DFT results

Task: estimate the DFT-LDA result for ZrNi2Zn3 (P6/mmm).
Answer: volume per atom 13 A^3/atom

Task: estimate the DFT-LDA result for Hf2ZrPb3O9 (Cm).
Answer: calculated energy band gap 2.9 eV

Task: estimate the r²SCAN+rVV10 result for HgBi2 (P-3m1).
Answer: phonon contribution to the Helmholtz free energy (T = 50 K) 8 meV atom⁻¹, phonon contribution to the Helmholtz free energy (T = 100 K) -5 meV atom⁻¹, phonon contribution to the Helmholtz free energy (T = 200 K) -48 meV atom⁻¹, phonon contribution to the Helmholtz free energy (T = 298 K) -103 meV atom⁻¹, phonon contribution to the Helmholtz free energy (T = 600 K) -316 meV atom⁻¹ and phonon contribution to the Helmholtz free energy (T = 1000 K) -659 meV atom⁻¹

Q: What does r2SCAN meta-GGA give for ZnAu2O4 (I41/amd) (at 600 K)?
A: The κ_L is 4.4 W/mK, the isotopically pure lattice thermal conductivity is 4.4 W/mK, the phonon thermal conductivity for a grain size of 100 nm is 3.7 W/mK, the lattice thermal diffusivity is 1.6 mm²/s, the volumetric specific heat at constant volume is 2.72 MJ/(m³ K) and the heat-capacity-weighted anharmonic phonon linewidth as a percentage of frequency is 4.0.

Q: What does r2SCAN meta-GGA give for IrAgF6 (R-3)?
A: The volume per atom is 15 A^3/atom.

Q: What does r2SCAN meta-GGA give for InIrY2 (P4/mmm)?
A: The interband ε_2 at 3 eV is 13 and the interband ε_2 at 5 eV is 9.5.

Task: estimate the r2SCAN meta-GGA result for CdGe2O5 (P-1).
Answer: distance to the convex hull 7 meV atom⁻¹, crystal binding energy relative to isolated atoms 4.58 eV atom⁻¹ and ρ 6.24 g cm⁻³

Q: What does r²SCAN+rVV10 give for CsTbZnSe3 (Cmcm) (at 600 K)?
A: The cutoff frequency for 50% of the phonon heat transport is 39 cm^-1 and the cutoff frequency for 90% of the phonon heat transport is 108 cm^-1.

Q: What does SevenNet-0 (machine-learned potential) give for LiLuPdGe (F-43m)?
A: The modulus of rigidity (Hill average) is 11.68 GPa, the Young's modulus (Voigt–Reuss–Hill average) is 33.57 GPa, the C11 is 91.03 GPa, the C12 is 87.07 GPa, the C44 is 30.12 GPa and the ν_H is 0.437.

Q: What does r²SCAN0 give for BiTaO4 (Pnna)?
A: The net magnetization is 0.0 μ_B/atom.

Q: What does DFT (PBEsol) give for Ga2Ag2ScSr (P-3m1) (+2.25% uniaxial strain along [0001])?
A: The volume per atom is 22 A^3/atom.

Q: What does r2SCAN meta-GGA give for CoMo3 (Immm)?
A: The frequency of the lowest Γ-point optical mode (negative values denote imaginary frequencies) is 155.8 cm^-1.

Task: estimate the r2SCAN meta-GGA result for the C-vacancy pair (C_{Al}–V_{Al}) in alpha-aluminium oxide (remark: v_Al can rearrange into a lower defect).
Answer: complex binding energy for C_{Al}• + V_{Al}× ⇌ (C_{Al}-V_{Al})• (energy released on pairing) 1.67 eV, complex binding energy for C_{Al}• + V_{Al}′ ⇌ (C_{Al}-V_{Al})× (energy released on pairing) 2.04 eV, complex binding energy for C_{Al}• + V_{Al}′′ ⇌ (C_{Al}-V_{Al})′ (energy released on pairing) 2.24 eV and complex binding energy for C_{Al}• + V_{Al}′′′ ⇌ (C_{Al}-V_{Al})′′ (energy released on pairing) 2.38 eV

Task: estimate the r2SCAN meta-GGA result for Zr5GeSb2 (I4/mcm).
Answer: Sb 5s electron count per atom (filled states) 1.4, centroid of the occupied Sb 5s PDOS (E_F = 0) -10.32 eV, Sb 5p electron count per atom (filled states) 3.6 and centroid of the occupied Sb 5p PDOS (E_F = 0) -3.73 eV

Task: estimate the r²SCAN+rVV10 result for Bi2Ga2Ba (I4/mmm).
Answer: interband ε_2 at 3 eV 19 and interband ε_2 at 5 eV 5.8

Q: What does SevenNet-0 (machine-learned potential) give for Ir3CoTa2 (R-3m)?
A: The bulk modulus B is 282 GPa.

Q: What does DFT (PBEsol) give for Lu7CsSe11 (Cmce)?
A: The formation enthalpy is -1.8 eV atom⁻¹.

Q: What does r2SCAN meta-GGA give for MoTaSi (P-62m)?
A: The ω_p is 2.34 eV, the RMS Fermi velocity is 3.23 ×10⁵ m/s, the electrical resistivity times electron MFP is 30.5 ×10⁻¹⁶ Ω m², the lowest free-carrier plasma energy is 1.84 eV, the highest plasma frequency ω_p in any direction is 3.11 eV and the best-axis ρλ is 18.8 ×10⁻¹⁶ Ω m².

Task: estimate the HSE06 hybrid DFT result for zirconium germanate (I41/a) (+1.5% biaxial strain in the (001) plane).
Answer: calculated energy band gap 5.6 eV

Task: estimate the r2SCAN meta-GGA result for Pd3RhCa2As4 (P-4m2).
Answer: volume per atom 19 A^3/atom

Task: estimate the CCSD(T) embedded in RPA+ result for As diffusing interstitially in diamond-cubic carbon (q=-1) (remark: The program warned of excitonic_instability at the lowest form or on the highest hop, so an electronic state may not be the lowest; At the highest saddle the closed shell isn't the lowest electronic state; If the spin changes on the way, to 2 unpaired electrons, the barrier in r2SCAN could be as low as 7.31 eV; If the spin changes on the way, to 2 unpaired electrons, the barrier in HSE06 could be as low as 7.57 eV; r2SCAN's value in the smaller cell, where this and the later corrections are taken, differs from the larger cell's by 0.47 eV; HSE06's own value at that k-point differs by 0.75 eV from that with the cell's usual sampling, so the defect's levels disperse or its state differs; The program warned of embedding_orbital_count_uncertain).
Answer: ΔE_m for three-dimensional migration 8.15 eV

Q: What does r2SCAN meta-GGA give for Bi2Ba3F12 (P1) (remark: has imaginary modes)?
A: The lowest phonon frequency ω_min (imaginary shown as negative) is -49 cm^-1, the phonon cutoff frequency is 497 cm^-1 and the highest zone-center longitudinal optical phonon frequency is 497 cm^-1.

Q: What does r²SCAN+rVV10 give for bismuth (I4/mmm)?
A: The Fermi-level density of states g(E_F) in the presence of SOC is 0.67 per eV per atom.

Task: estimate the r²SCAN with spin–orbit coupling result for PdCuKS5 (P21/m).
Answer: spin splitting of the valence band 0.00 meV, coefficient α of the SOC-induced valence-band spin splitting 0.00 eV Å, magnitude of the conduction-band spin splitting 0.00 meV and CB spin-splitting coefficient α 0.00 eV Å